First-principles data

According to MS1, InGaAl2Sb4 (Pmm2) has a heat of formation of -0.18 eV atom⁻¹.
According to PET-OMAD-S (machine-learned potential), ordered Ti$_{3}$Te$_{0.5}$S$_{0.5}$ (Amm2) ((1+1) SL) has a heat of formation of -0.65 eV atom⁻¹.
At the r²SCAN+SOC level, Ru5Pt4 (I4/mmm) (remark: doubtful: it includes the strain energy of another functional's geometry) shows a heat of formation of -0.01 eV atom⁻¹.
At the r2SCAN level, AgBiPdS$_{3}$ (P2$_{1}$2$_{1}$2$_{1}$) shows a heat of formation of -0.36 eV atom⁻¹.
At the r2SCAN level, smithite (AgAsS2) (C2/c) shows a heat of formation of -0.17 eV atom⁻¹.
At the rev-vdW-DF2 level, Sr$_{2}$Zn$_{2}$In$_{2}$Cd$_{3}$Ga (C2) (remark: doubtful: it includes the strain energy of another functional's geometry) shows a heat of formation of -0.30 eV atom⁻¹.
According to BEEF-vdW, Co2AlGaGe2 (P21/c) (2 + 2 superlattice) has a heat of formation of -0.19 eV atom⁻¹.
According to LDA, KAuS3 (C2/c) (remark: doubtful: it includes the strain energy of another functional's geometry) has a heat of formation of -0.46 eV atom⁻¹.
At the r2SCAN level, Sc2CoSb (P21/m) shows a heat of formation of -0.61 eV atom⁻¹.
At the r²SCAN+D3(BJ)-ATM level, Ti2TaGe2 (P4/mbm) shows a heat of formation of -0.68 eV atom⁻¹.
At the MS-B86bl level, Ca2BeSbBi (Cmc21) (remark: doubtful: it includes the strain energy of another functional's geometry) shows a heat of formation of -0.59 eV atom⁻¹.
At the r²SCAN+U level, CaMg$_{14}$FeO$_{16}$ (Pmmm) shows a heat of formation of -2.92 eV atom⁻¹.
At the PBEsol level, RhPdNi2Ge2 (P4mm) shows a heat of formation of -0.49 eV atom⁻¹.
According to LDA, Zn$_{5}$Si (P$\bar{6}$2m) (remark: doubtful: it includes the strain energy of another functional's geometry) has a heat of formation of 0.16 eV atom⁻¹.
At the N12 level, Ti$_{2}$GeO (R3m) shows a heat of formation of -1.45 eV atom⁻¹.
At the r2SCAN level, Ti$_{2}$FeN (P4/nmm) shows a heat of formation of -1.08 eV atom⁻¹.
According to r2SCAN, ordered Sc$_{3}$In$_{0.25}$Al$_{0.75}$ (P4/mmm) has a heat of formation of -0.28 eV atom⁻¹.
At the MACE-MPA-0+D3(BJ) (machine-learned potential) level, delafossite CuScO2 (R-3m) shows a heat of formation of -2.51 eV atom⁻¹.
At the r²SCAN+U level, Cu$_{2}$NiIrO$_{6}$ (P1) shows a heat of formation of -0.82 eV atom⁻¹.
According to HSE06, PtAg$_{5}$ (P$\bar{6}$m2) (remark: doubtful: it includes the strain energy of another functional's geometry) has a heat of formation of -0.02 eV atom⁻¹.
According to r2SCAN, Hf4InC2Bi (P-6m2) has a heat of formation of -0.78 eV atom⁻¹.
At the r²SCAN+U level, Sr$_{2}$Mn$_{2}$O$_{5}$ (Pbam) shows a heat of formation of -2.61 eV atom⁻¹.
According to r2SCAN, Ta$_{13}$W$_{3}$ (Amm2) has a heat of formation of -0.03 eV atom⁻¹.
At the HSE06 level, ordered Mg$_{0.5}$Cd$_{0.5}$Se (Cm) shows a heat of formation of -1.09 eV atom⁻¹.
At the r2SCAN level, Y$_{5}$Ga$_{3}$ (P6$_{3}$/mcm) shows a heat of formation of -0.59 eV atom⁻¹.
According to SevenNet-0 (machine-learned potential), Sn$_{2}$AsSe (R$\bar{3}$m) has a heat of formation of -0.26 eV atom⁻¹.
At the r2SCAN level, Gd$_{5}$Si$_{3}$ (P6$_{3}$/mcm) shows a heat of formation of -0.73 eV atom⁻¹.
At the r2SCAN level, CsCl$_{3}$ (R$\bar{3}$m) shows a heat of formation of -1.25 eV atom⁻¹.
At the r²SCAN+rVV10 level, BaAlO(BO$_{3}$) (P$\bar{6}$) shows a heat of formation of -3.08 eV atom⁻¹.
At the r²SCAN+rVV10 level, ordered Mg$_{0.8}$Hg$_{0.2}$Te (P6$_{3}$mc) shows a heat of formation of -0.85 eV atom⁻¹.
According to r2SCAN, BaAgAlF$_{6}$ (P312) has a heat of formation of -3.36 eV atom⁻¹.
According to r2SCAN, SrPtAuAl$_{2}$ (P4/nmm) has a heat of formation of -0.88 eV atom⁻¹.